Computed values

r2SCAN+rVV10 predicts that AgMnTe3 [C2/c] has a states at Fermi level with spin-orbit coupling of 0.42 per eV per atom.

DFT-r2SCAN predicts that scandium(III) selenide [Immm] ([010] axis strained by +1%, remaining dimensions unchanged) has a mean distance to the nearest neighbour of 2.689 Å, a shortest distance from Sc to its first shell of neighbours of 2.683 Å and a longest distance from Sc to its first shell of neighbours of 2.734 Å.

r2SCAN+rVV10 predicts that AgSbSBr2 [Cmcm] has a mean Bader basin volume (Ag) of 19.8 Å³, a mean Bader basin volume (Sb) of 22.1 Å³, a mean Bader basin volume (S) of 24.8 Å³ and a mean Bader basin volume (Br) of 30.4 Å³.

DFT-r2SCAN predicts that LaPt2In2 [I4/mmm] has a unscreened plasma energy of free electrons of 5.50 eV, a least unscreened plasma energy over polarisations of 4.91 eV, a lowest plasmon of 12.27 eV, a plasmonic quality −ε1/ε2 at 633 nm of 0.34, a sunlight absorbed by an opaque piece of 38 % and a daylight through a 10 nm film of 43 %.

r2SCAN+U shifted to the HSE06 gap gives CaMoF6 [C2/m] a refractive index at 589 nm (at 19° from a) of 1.46, a refractive index at 589 nm (along b) of 1.49 and a refractive index at 589 nm (at 16° from c) of 1.50.

DFT-r2SCAN gives Pt3Ge2 [Cmcm] a net moment of 0.00 μB per atom.

r2SCAN+U gives titanium(III) phosphate [C2/c] an energy above hull of 49 meV/atom and a density of 3.20 g/cm³.

r2SCAN+rVV10 with HSE06 band edges predicts that a film of LuPd(100) on KF(100) (remark: this method failed a lab check: a barrier's change between two metals on one substrate) has an electron barrier of 0.642 eV and a hole barrier of 7.76 eV.

DFT-r2SCAN gives O3-sodium titanium disulfide(10-11) surface [R-3m] (terminated by half a plane of Na over S) an outer atoms move out from slab middle (Na) of 0.02 Å.

r2SCAN + SOC gives free carriers (electrons) in distrontium cerate [Pbam] (remark: The electrons are so heavy that they may hop rather than move in bands, which the calculation assumes) a Seebeck coefficient at 600 K (doping 1e+18 per cm³) of -856 μV/K, a Seebeck coefficient at 600 K (doping 1e+19 per cm³) of -658 μV/K, a Seebeck coefficient at 600 K (doping 1e+20 per cm³) of -459 μV/K and a Seebeck coefficient at 600 K (doping 1e+21 per cm³) of -258 μV/K.

DFT-r2SCAN predicts that MgIr2Zn3 [Cmmm] has an interband ε2 (3 eV) of 8.7 and an interband ε2 (5 eV) of 11.

r2SCAN+rVV10 predicts that Hg3Cd4O6(OH)Cl [P2/m] has a volume of 15.3 Å³ per atom.

r2SCAN+U predicts that Ge2WO6 [P42/mnm] has a density of 7.76 g/cm³ and an energy above competing phases of 31 meV/atom.

DFT-r2SCAN gives Rh4Co4Hg4Al3Ga [P-43m] (under 6 GPa) a spin polarisation near the Fermi level of -27.83 % and a largest spin moment on one atom of 1.433 μB.

DFT-HSE06 gives V2Os [P-3m1] an elastic constant C33 of 472.2 GPa, an elastic constant C44 of 175.0 GPa, a Poisson's ratio (Hill average) of 0.278, a longitudinal speed of sound in a polycrystal of 6.407 km/s, a transverse speed of sound in a polycrystal of 3.551 km/s and an elastic Debye temperature of 498.8 K.

DSH+SOC gives half-Heusler ZrCoBi ([110] axis strained by +2%, remaining dimensions unchanged) a computed band gap of 0.70 eV.

r2SCAN+rVV10 predicts that Mg2HgTe3 [Cc] (T/K = 300) has a median free path (heat carriers) of 75 nm, a median speed (heat carriers) of 1.5 km/s and a median lifetime (heat carriers) of 42 ps.

DFT-r2SCAN predicts that GeNb2O6 [Cc] has a largest Pockels coefficient of 15.5 pm/V, a largest n3r of 248 pm/V and a largest n3r over the permittivity along the field of 5.54 pm/V.

DFT-r2SCAN predicts that Pb3TiO5 [P21] has an energy above hull of 32 meV/atom, a cohesive energy of 4.97 eV/atom, a density of 7.66 g/cm³ and a formation energy with spin-orbit coupling of -1.847 eV/atom.

DFT-HSE06 gives LaGa6Pd [P4/mmm] (remark: doubtful) a density of states within about 0.2 eV of the Fermi level of 0.247 states/eV per atom.

DFT-r2SCAN predicts that TlAgF2 [Amm2] has a computed least direct gap with spin-orbit coupling of 1.86 eV.

r2SCAN+rVV10 gives SrTeBr6 [C2/m] a nearest neighbours (Te–Br) of 2.69 Å and a nearest neighbours (Sr–Br) of 3.03 Å.

DFT-r2SCAN predicts that Mg2Zn3SeS4 [I-4m2] has an electronic permittivity of 4.81, a lowest optical vibration at Γ of 60 cm⁻¹ and a highest vibration at Γ, with the longitudinal shift of 406 cm⁻¹.

DFT-r2SCAN predicts that Hf3CoN [Cmcm] has a states at Fermi level with spin-orbit coupling of 0.36 per eV per atom and a cohesive energy with spin-orbit coupling of 6.51 eV/atom.

DFT-r2SCAN gives Ga3Sn [Fm-3m] an electrons per atom (filled shells, Sn 5p) of 2.2 and a band centre from the Fermi level (filled shells, Sn 5p) of -3.79 eV.

DFT-r2SCAN predicts that Na3AgIn2 [Fd-3m] has a field gradient Vzz (Na) of 1.04 ×10²¹ V/m², a field gradient's asymmetry (Na) of 0.58, a quadrupole coupling size (Na) of 2.60 MHz, a highest NQR line (Na) of 1.37 MHz, a field gradient Vzz (Ag) of -7.53 ×10²¹ V/m² and a field gradient's asymmetry (Ag) of 0.00.

r2SCAN shifted to the HSE06 gap gives Ba2Pa2O7 [Imma] a refractive index at 589 nm (along a) of 1.94, a refractive index at 589 nm (along b) of 1.95 and a refractive index at 589 nm (along c) of 1.97.

r2SCAN+U gives Y4CuO7 [C2/m] a nearest neighbours (Cu–O) of 1.92 Å and a nearest neighbours (Y–O) of 2.18 Å.

optPBE-vdW gives Th2Al2C3(0 1 0) surface [Pnnm] (thickness t = 11.5 Å) a density of states within about 0.2 eV of the Fermi level of 0.254 states/eV per atom.

r2SCAN with HSE06 band edges predicts that interstitial lithium (Li_i) in smithsonite (zinc carbonate) (remark: further charges may be stable) has a zero phonon line (hole capture at charge 0) of 4.48 eV, a relaxation energy (hole capture at charge 0) of 2.16 eV, a mean phonon energy (hole capture at charge 0) of 93 meV, a lower bound on the Huang Rhys factor (hole capture at charge 0) of 23.1, a classical barrier to nonradiative capture (hole capture at charge 0) of 0.63 eV and an emission peak if radiative (hole capture at charge 0) of 2.33 eV.

DFT-r2SCAN predicts that Hf2FeAu [P4/mmm] has a computed band gap of 0.00 eV.

r2SCAN+U predicts that Bi5FeTi3O15 [P21] has a net moment of 0.00 μB per atom.